First-principles data

Crystal & Symmetry & Method & Remark & B/G ratio & Longitudinal speed of sound [km/s] & Shear sound velocity [km/s] & Average elastic wave velocity v$_m$ [km/s] & Debye temperature T$_D$ [K] & Minimum lattice contribution to the thermal conductivity [W/m·K] \\
\hline
Ba6 In2 O1 & Fm$\bar{3}$m, No. 225 & r2SCAN meta-GGA & metallic, and in good metals electrons carry most of the heat & 1.95 & 2.68 & 1.48 & 1.65 & 144 & 0.27 \\
Cs2 Cu2 Sb2 Se5 & P$\bar{1}$, No. 2 & r2SCAN+rVV10 & - & 2.11 & 2.67 & 1.44 & 1.61 & 154 & 0.32 \\
Fe4 Ir1 Ni1 Si2 & P$\bar{4}$m2, No. 115 & r2SCAN meta-GGA & metallic, and in good metals electrons carry most of the heat & 2.53 & 6.05 & 3.08 & 3.45 & 453 & 1.3 \\
Ge3 Nd1 V1 & P6$_3$/mmc, No. 194 & r2SCAN meta-GGA & metallic, and in good metals electrons carry most of the heat & 1.45 & 5.03 & 3.02 & 3.34 & 371 & 0.86 \\
Au2 Ba6 Pt1 Zn1 & R3, No. 146 & r2SCAN meta-GGA & metallic, and in good metals electrons carry most of the heat & 2.33 & 2.32 & 1.22 & 1.36 & 115 & 0.21 \\
Ba1 In6 Sn1 & P4/mmm, No. 123 & r2SCAN meta-GGA & metallic, and in good metals electrons carry most of the heat & 3.19 & 2.96 & 1.39 & 1.57 & 150 & 0.33 \\
Co1 La3 & Pnma, No. 62 & r2SCAN meta-GGA & metallic, and in good metals electrons carry most of the heat & 2.54 & 2.66 & 1.35 & 1.52 & 145 & 0.31 \\
MnPd6Ge & P4/mmm & r2SCAN meta-GGA & metallic, and in good metals electrons carry most of the heat & 3.83 & 4.59 & 2.02 & 2.28 & 277 & 0.80 \\
Se1 Te2 & P6$_3$/mmc, No. 194 & r2SCAN+rVV10 & metallic, and in good metals electrons carry most of the heat & 2.24 & 3.80 & 2.01 & 2.25 & 219 & 0.47 \\
Ge1 Pt3 Sr4 & Pmm2, No. 25 & r2SCAN meta-GGA & metallic, and in good metals electrons carry most of the heat & 2.48 & 3.12 & 1.60 & 1.79 & 176 & 0.38 \\
Rb1 S3 Si1 Tl1 & C2/m, No. 12 & r2SCAN+rVV10 & - & 2.53 & 2.77 & 1.41 & 1.58 & 155 & 0.34 \\
In1 La2 Pt4 Si3 & P$\bar{4}$m2, No. 115 & r2SCAN meta-GGA & metallic, and in good metals electrons carry most of the heat & 3.32 & 4.29 & 1.99 & 2.24 & 249 & 0.64 \\
Ag2 Ga1 Zn4 & C2/m, No. 12 & r2SCAN meta-GGA & metallic, and in good metals electrons carry most of the heat & 2.34 & 4.16 & 2.17 & 2.43 & 287 & 0.74 \\
CaFeF5 & C2/c & r2SCAN+U & - & 2.37 & 6.29 & 3.27 & 3.66 & 447 & 1.2 \\
Ba2 O7 Sr1 Zr2 & I4/mmm, No. 139 & r2SCAN meta-GGA & - & 1.86 & 6.25 & 3.49 & 3.89 & 462 & 1.2 \\
B1 Pd3 Zn1 & Cc, No. 9 & r2SCAN meta-GGA & metallic, and in good metals electrons carry most of the heat & 4.09 & 4.55 & 1.95 & 2.21 & 276 & 0.83 \\
Ni1 P3 Sr2 Zn2 & P6$_3$/mmc, No. 194 & r2SCAN meta-GGA & metallic, and in good metals electrons carry most of the heat & 1.61 & 5.41 & 3.15 & 3.50 & 382 & 0.88 \\
Fe4 Ir1 & I4/m, No. 87 & r2SCAN meta-GGA & metallic, and in good metals electrons carry most of the heat & 2.35 & 5.40 & 2.81 & 3.15 & 404 & 1.1 \\
ordered Mn$_2$Ga$_{0.5}$Al$_{0.5}$C & P$\bar{6}$m2, No. 187 & r2SCAN meta-GGA & metallic, and in good metals electrons carry most of the heat & 1.58 & 6.99 & 4.10 & 4.54 & 603 & 1.7 \\
C18H20Au2N8 & P-1 & r2SCAN+rVV10 & - & 2.39 & 3.13 & 1.62 & 1.81 & 253 & 0.78 \\